Computed values

| Crystal | Space group | Case | Theory | Remark | Result |
|---|---|---|---|---|---|
| ordered Mg0.5Cd0.5SiP2 | No. 82 | at T = 300 K | DFT (r2SCAN) | - | heat-carrier mean free path (median) 270 nm; median group speed of heat-conducting phonon modes 3.1 km s⁻¹; median heat-carrier lifetime 76 ps |
| MgZn5S3Se3 | No. 156 | - | DFT (r2SCAN) | - | hole effective mass mh* harmonically averaged over directions 0.418 m_0 |
| Zr2TiZnC | P4/mmm | - | DFT (r2SCAN) | - | Zr 4d projected DOS at the Fermi level (states/eV per Zr atom) 0.37; Ti 3d projected DOS at the Fermi level (states/eV per Ti atom) 0.79; Zn 3d projected DOS at the Fermi level (states/eV per Zn atom) 0.011; C 2p projected DOS at the Fermi level (states/eV per C atom) 0.035 |
| Li2MgCl4 | No. 65 | fixed Li2MgBr4 cell | DFT (PBEsol) | doubtful | hole effective mass mh* harmonically averaged over directions 2.526 m_0 |
| TaZn | No. 67 | - | DFT (r2SCAN) | - | DOS at EF with SOC 0.37 per eV per atom; cohesive energy with SOC 4.52 eV/atom |
| Ca3In2Sb4 | No. 58 | - | r2SCAN+rVV10 | - | m*_DOS (electrons) 0.65 m_0; Nc at 300 K 1.3e+19 cm^-3; energy separation between the two lowest conduction bands 0.02 eV; effective mass (holes) 0.21 m_0; mh* (DOS) 0.24 m_0; valence band effective density of states Nv at 300 K 3e+18 cm^-3 |
| YbNi4In | No. 216 | - | DFT (r2SCAN) | - | G-modulus 66 GPa; tensile modulus 171 GPa |
| C17H14ClN3O4 | No. 15 | - | r2SCAN+rVV10 | - | electron effective mass me* at 6° from c 3.4 m_0; electron effective mass m* along a direction tilted 6° from the reciprocal axis a* 5.4 m_0 |